Calculated properties

- ZrNaON (space group Pmmn): r2SCAN+rVV10 net magnetization 0.00 μ_B/atom
- Cu3Mn5 (space group P4/mmm): DFT-r2SCAN (remark: the magnetic order is undecided) net magnetization 0.48 μ_B/atom
- strontium stannate (space group I4/mmm): r2SCANh net magnetization 0.00 μ_B/atom
- Rh2Fe2YLaGeSi3 (space group P4mm): DFT-r2SCAN net magnetization 0.00 μ_B/atom